Computed values

* monoclinic Cu$_2$MgSiTeSe$_3$ (space group No. 8), hydrogen interstitial, under the most favorable growth conditions for the defect: r2SCAN with HSE06 band edges formation energy at the VBM for charge state +1 1.11 eV, formation energy at the VBM for charge state -1 2.37 eV
* orthorhombic MgTa$_2$O$_6$ (space group No. 60), tantalum self-interstitial, under the most favorable growth conditions for the defect: r2SCAN with HSE06 band edges (remark: further charges may be stable) formation energy at the VBM for charge state +3 -8.59 eV, formation energy at the VBM for charge state +2 -4.19 eV, formation energy at the VBM for charge state +1 0.38 eV, formation energy at the VBM for charge state 0 5.18 eV